DFT results

Crystal	Space group	System	Functional	Remark	Result
ZnGa2SnN4	No. 111	-	HSE06 with spin-orbit coupling where it matters, averaged at 300 K, over all directions	-	mean hole mass in HSE06 0.80 mₑ
La5As4Te	No. 71	-	r2SCAN+rVV10	-	energy of formation -1.9 eV/atom
Ag2InAlSe4	I-4	-	r2SCAN + spin-orbit coupling	The undoped crystal's own electrons and holes change the coefficient by 10 μV/K or more up to 10¹⁸ per cm³ at 900 K, and the second set's often at heavier doping and lower temperature too. Those values hang on the gap, and on giving electrons and holes the same relaxation time. r2SCAN usually makes a gap too narrow. HSE06 gives these bands a gap of 1.57 eV	undoped Seebeck coefficient with scattering by density of states (600 K) -841 μV/K; undoped Seebeck coefficient with scattering by density of states (900 K) -540 μV/K
Fe2HfF8	No. 121	-	r2SCAN+U	-	sizes of spin moments (with spin-orbit coupling, Fe) 3.46 μB
Bi2MgPdO6	No. 14	-	DFT (r2SCAN)	-	bulk over shear modulus 1.52; longitudinal sound speed 4.63 km/s; transverse sound speed 2.74 km/s; mean sound speed 3.04 km/s; Debye temperature 391 K; minimum lattice thermal conductivity 1.1 W/(m K)
TiNbAu	No. 129	+2.4% uniaxial strain along [100], other dimensions held	DFT-LDA	-	density of states within about 0.2 eV of the Fermi level 0.944 states/eV per atom
Y11Sn10	No. 139	(1 1 0) facet, terminated by 2 Sn over 2 Sn and YSn2	DFT (r2SCAN)	-	work function 4.6 eV
MgBi2O6	P42/mnm	+1% biaxial strain in the (001) plane, other dimensions held	DFT (r2SCAN)	-	mean distance to the nearest neighbour 2.101 Å; shortest distance from O to its first shell of neighbours 2.097 Å; longest distance from O to its first shell of neighbours 2.125 Å
NaLiSrSiO4	No. 82	-3% biaxial strain in the (001) plane	r2SCAN+D4	-	volume 12 Å³/atom
Cd2PtPuO6	C2/m	-	r2SCAN+U	-	energy of formation -1.7 eV/atom
CaYSi2Te6	No. 4	-	r2SCAN+rVV10	-	volume 31 Å³/atom
P4S6	No. 14	-	r2SCAN+rVV10	-	volume 23 Å³/atom